With r²SCAN, we obtain for an Ag substitutional on Pt (Ag_Pt) in orthorhombic Sr5Pt2Sn [Fmmm, No. 69] (1/8 substitution) a density of states within about 0.4 eV of the Fermi level of 0.577 states/eV per atom.

Calculations on a neutral Se vacancy (site 1 of 5) in Ti2Pt2Se5Te3 [P3m1] (36-atom cell) with r2SCAN+D3(BJ) yield a density of states within about 0.4 eV of the Fermi level of 0.400 states/eV per atom, a spin polarisation near the Fermi level of 24.40 %, a net spin moment of the cell of 2.334 μB and a largest spin moment on one atom of 0.708 μB.

Calculations on a neutral In-on-Rh antisite defect (In_Rh) in tetragonal RhPd2In4 [I4/mmm, No. 139] (cell size N_atoms = 28) with GGA-PBEsol yield a density of states within about 0.4 eV of the Fermi level of 0.408 states/eV per atom.

With GAM, we obtain for monoclinic ordered In0.5Al0.5Te [C2/m, No. 12] (remark: doubtful: it relaxed to a cell whose proportions differ from the given one's by over 8%) a density of states within about 0.4 eV of the Fermi level of 0.184 states/eV per atom.

With HSE, we obtain for an As substitutional on Ga (As_Ga) in MAX-phase Mo2GaC (1/8 substitution) a density of states within about 0.4 eV of the Fermi level of 0.393 states/eV per atom.

Calculations on a Bi substitutional on Ta (Bi_Ta) (next to 4 Ta and 12 V) in trigonal HfTa3V8 [P3m1, No. 156] (11.1% Bi substitution) with r²SCAN yield a density of states within about 0.4 eV of the Fermi level of 1.125 states/eV per atom.

With GGA-PBEsol, we obtain for a C substitutional on N (C_N) (next to 3 V and 3 Zr) in trigonal ZrTiVN3 [P3m1, No. 156] (16.7% C substitution) a density of states within about 0.4 eV of the Fermi level of 0.473 states/eV per atom.

Calculations on an Al substitutional on Fe (Al_Fe) in cubic ScMnFe4 [F-43m, No. 216] (1/16 substitution) with BEEF-vdW yield a density of states within about 0.4 eV of the Fermi level of 1.094 states/eV per atom, a spin polarisation near the Fermi level of -18.42 %, a net spin moment of the cell of 41.83 μB and a largest spin moment on one atom of 3.520 μB.

Calculations on tetragonal NbV2Ga2 [P4/mbm, No. 127] with LDA yield a density of states within about 0.4 eV of the Fermi level of 0.608 states/eV per atom.

Calculations on orthorhombic Ag3AlF8 [C222, No. 21] with r²SCAN yield a density of states within about 0.4 eV of the Fermi level of 0.487 states/eV per atom.

With GGA-PBEsol, we obtain for Cl substituting for Fe (site 2 of 2) in 6H-BaFeO3 [P63/mmc] (1 in 6) a density of states within about 0.4 eV of the Fermi level of 0.374 states/eV per atom, a spin polarisation near the Fermi level of -45.68 %, a net spin moment of the cell of 14.73 μB and a largest spin moment on one atom of 2.963 μB.

With GGA-PBEsol, we obtain for tetragonal Zr2WGe2 [P4/mbm, No. 127] a density of states within about 0.4 eV of the Fermi level of 0.356 states/eV per atom.

Calculations on tetragonal CaLaTeSe [P4/mmm, No. 123] (superlattice, 3/3 stacking) with r²SCAN yield a density of states within about 0.4 eV of the Fermi level of 0.395 states/eV per atom.

Calculations on hexagonal NbMoN2 [P63/mmc, No. 194] with TM yield a density of states within about 0.4 eV of the Fermi level of 0.285 states/eV per atom.

With v2-sregTM, we obtain for hexagonal Ta3AlB8 [P6/mmm, No. 191] (remark: doubtful: the average over energy may be far from the value at the Fermi level itself, and can even change the other way) a density of states within about 0.4 eV of the Fermi level of 0.238 states/eV per atom.

Calculations on BaCaMo4O8 [Amm2] with GGA-PBEsol yield a density of states within about 0.4 eV of the Fermi level of 0.310 states/eV per atom, a shear modulus (Hill average) of 93.07 GPa, a Young's modulus (Hill average) of 242.2 GPa, a highest zone-centre vibration of the computed cell of 621.5 cm⁻¹, an energy of mixing from CaMo2O4 and BaMo2O4 in the Cmcm structure of 1.365 meV/atom and a Poisson's ratio (Hill average) of 0.301.

With GGA-PBEsol, we obtain for Ru2Si3Ge [Pn-3m] (on the lattice of Co2Si3Ge) a density of states within about 0.4 eV of the Fermi level of 0.524 states/eV per atom.

With HSE, we obtain for orthorhombic NbCo2Cu [Immm, No. 71] a density of states within about 0.4 eV of the Fermi level of 0.232 states/eV per atom.

With r²SCAN, we obtain for an Ag substitutional on Cr (Ag_Cr) in MoSi2-type Cr2Al (1/18 substitution) a density of states within about 0.4 eV of the Fermi level of 0.674 states/eV per atom.

Calculations on Ti2Nb2Cr6CoNi [P2/m] with GGA-PBEsol yield a density of states within about 0.4 eV of the Fermi level of 1.238 states/eV per atom.

With r²SCAN, we obtain for neutral interstitial H (H_i) in tetragonal Mg2Ir5CoB2 [P4/mbm, No. 127] (cell size N_atoms = 40) a density of states within about 0.4 eV of the Fermi level of 0.362 states/eV per atom, a spin polarisation near the Fermi level of -22.66 %, a net spin moment of the cell of 11.1 μB and a largest spin moment on one atom of 2.282 μB.

Calculations on Bi substituting for Sb (3-fold site) in BaSb3 [C2/m] (1 in 24) with r²SCAN yield a density of states within about 0.4 eV of the Fermi level of 0.164 states/eV per atom.

With HISS, we obtain for a P substitutional on S (P_S) (site 2 of 2) in orthorhombic Y4AlS3 [Cmmm, No. 65] (1/12 substitution) a density of states within about 0.4 eV of the Fermi level of 0.252 states/eV per atom.

With r2SCAN-L, we obtain for HfRhCuSi2 [F222] a density of states within about 0.4 eV of the Fermi level of 0.435 states/eV per atom.

Calculations on orthorhombic Ge2SnPbC2 [Imm2, No. 44] (superlattice, 1/1 stacking) with HSE (remark: doubtful: the cells may differ in a second way, such as a distortion that only some of them made, so their differences needn't come from the stated change) yield a density of states within about 0.4 eV of the Fermi level of 0.202 states/eV per atom.

Calculations on tetragonal CrNi2Pd [P4/mmm, No. 123] with LDA yield a density of states within about 0.4 eV of the Fermi level of 1.249 states/eV per atom, a spin polarisation near the Fermi level of 65.00 % and a largest spin moment on one atom of 2.343 μB.

Calculations on a neutral S-on-Se antisite defect (S_Se) (site 2 of 3) in hexagonal TaW3S2Se6 [P-6m2, No. 187] (cell size N_atoms = 48) with r2SCAN+D3(BJ) yield a density of states within about 0.4 eV of the Fermi level of 0.171 states/eV per atom.

With LDA, we obtain for Te3P4 [R-3m] (remark: doubtful) a density of states within about 0.4 eV of the Fermi level of 0.238 states/eV per atom.

With GGA-PBEsol, we obtain for tetragonal ordered Zr2Si0.75Ge0.25 [P422, No. 89] a density of states within about 0.4 eV of the Fermi level of 0.581 states/eV per atom.

With HSE, we obtain for a neutral Ru-on-Mg antisite defect (Ru_Mg) (site 2 of 3) in tetragonal Mg3Ru [I4/mmm, No. 139] (cell size N_atoms = 32) a density of states within about 0.4 eV of the Fermi level of 0.435 states/eV per atom.

With HSE, we obtain for a Li substitutional on Nb (Li_Nb) in hexagonal Nb3Se4 [P63/m, No. 176] (1/12 substitution) a density of states within about 0.4 eV of the Fermi level of 0.266 states/eV per atom.

Calculations on trigonal ordered WTiS3.5Se0.5 [P3m1, No. 156] ((0001)-plane biaxial strain: +3%) with rVV10 yield a density of states within about 0.4 eV of the Fermi level of 0.347 states/eV per atom, an energy relative to the unstrained cell of 23.45 meV/atom and a mean in-plane stress, positive in tension of 6.101 GPa.